{"formula": "Sr3MgSi2O8", "sg": "C2/c", "xc": "r2SCAN", "remark": "without LO-TO splitting", "highest zone-center phonon [cm⁻¹]": 1073}
{"formula": "TaPd8Au2", "sg": "C2/m", "xc": "r2SCAN", "plasma frequency [eV]": 3.39, "rms Fermi velocity [×10⁵ m/s]": 4.83, "resistivity times mean free path [×10⁻¹⁶ Ω m²]": 23.3, "lowest plasma frequency [eV]": 2.77, "highest plasma frequency [eV]": 4.06, "resistivity times mean free path along best axis [×10⁻¹⁶ Ω m²]": 17.4}
{"formula": "barium dititanate", "sg": "C2/m", "case": "electron transport", "xc": "r2SCAN with spin–orbit coupling", "Seebeck coefficient at 600 K (doping 1e+18 per cm³) [μV/K]": -597, "Seebeck coefficient at 600 K (doping 1e+19 per cm³) [μV/K]": -399, "Seebeck coefficient at 600 K (doping 1e+20 per cm³) [μV/K]": -210, "Seebeck coefficient at 600 K (doping 1e+21 per cm³) [μV/K]": -70}
{"formula": "ZrCo4Pt", "sg": "F-43m", "xc": "r2SCAN", "magnetisation [T]": 1.00, "spin polarisation at Fermi level [%]": -60}